Computed values

| formula | space group | method | distance to the convex hull [meV per atom] | electronic density of states at the Fermi level N(E_F) [per eV per atom] | band value of the electronic specific heat coefficient [mJ/(mol K²)] | mass density [g/cm³] |
|---|---|---|---|---|---|---|
| cubic AgCu3F12Li4 | Im-3 | r2SCAN+U | 43 | 0.48 | 22.8 | 4.62 |